Simulation summary

At the PBEsol+DMFT level, Pd5AuSb in P4/mmm shows a Sommerfeld parameter γ of 6.650 mJ/(mol K²).